Computed values

La5NO2SeS3 (Cm, monoclinic)
functional: r²SCAN
unit cell volume (Z = 4): 1087 Å³
volume per atom: 22.65 Å³

WAg (Pm-3m, cubic)
functional: r2SCAN+rVV10
unit cell volume: 32.43 Å³
number of formula units Z: 1